Calculated properties

At the r2SCAN level, Ba4CaZr5O15 in P4/mmm shows an electron occupation of the 5p subshell per barium atom of 5.9, a centroid of the occupied Ba 5p PDOS (E_VBM = 0) of -10.75 eV, an electron occupation of the 4d subshell per zirconium atom of 1.8, a centroid of the occupied Zr 4d PDOS (E_VBM = 0) of -2.84 eV, an electron occupation of the 2p subshell per oxygen atom of 5.1 and a centroid of the occupied O 2p PDOS (E_VBM = 0) of -1.76 eV. According to r²SCAN+rVV10, UPO₄F₂ in Pmmn has an electron occupation of the 6d subshell per uranium atom of 1.4, a centroid of the occupied U 6d PDOS (E_VBM = 0) of -5.10 eV, an electron occupation of the 5f subshell per uranium atom of 2.5, a centroid of the occupied U 5f PDOS (E_VBM = 0) of -2.27 eV, an electron occupation of the 3p subshell per phosphorus atom of 1.0 and a centroid of the occupied P 3p PDOS (E_VBM = 0) of -6.26 eV. At the r2SCAN level, Bi₂SnPd₈ in C2/m shows an electron occupation of the 6s subshell per bismuth atom of 1.7, an occupied Bi 6s band centre relative to EF of -11.26 eV, an electron occupation of the 6p subshell per bismuth atom of 3.1 and an occupied Bi 6p band centre relative to EF of -3.98 eV. At the r2SCAN level, PtPd₂Sr₂ in Immm shows an electron occupation of the 4d subshell per palladium atom of 9.6, an occupied Pd 4d band centre relative to EF of -2.75 eV, an electron occupation of the 5d subshell per platinum atom of 9.3 and an occupied Pt 5d band centre relative to EF of -2.62 eV. According to r2SCAN, Ca2Ni4SnGe3 in P-4m2 has an electron occupation of the 4s subshell per germanium atom of 1.6, an occupied Ge 4s band centre relative to EF of -8.97 eV, an electron occupation of the 4p subshell per germanium atom of 3.3 and an occupied Ge 4p band centre relative to EF of -3.27 eV. At the r²SCAN+U level, NiAg₃Br₂F₆ in C2/m shows an electron occupation of the 4d subshell per silver atom of 9.6, an occupied Ag 4d band centre relative to EF of -2.90 eV, an electron occupation of the 3d subshell per nickel atom of 7.9, an occupied Ni 3d band centre relative to EF of -3.91 eV, an electron occupation of the 4p subshell per bromine atom of 5.2 and an occupied Br 4p band centre relative to EF of -2.74 eV. At the r2SCAN level, Ga₄Ir₃Ca in P4/mmm shows an electron occupation of the 5d subshell per iridium atom of 8.2, an occupied Ir 5d band centre relative to EF of -2.89 eV, an electron occupation of the 4s subshell per gallium atom of 1.1, an occupied Ga 4s band centre relative to EF of -6.99 eV, an electron occupation of the 4p subshell per gallium atom of 2.1 and an occupied Ga 4p band centre relative to EF of -3.98 eV. At the r2SCAN level, Ga₂Pd₄ZrHf in P6̄m2 shows an electron occupation of the 4s subshell per gallium atom of 1.2, an occupied Ga 4s band centre relative to EF of -6.89 eV, an electron occupation of the 4p subshell per gallium atom of 2.4 and an occupied Ga 4p band centre relative to EF of -3.04 eV.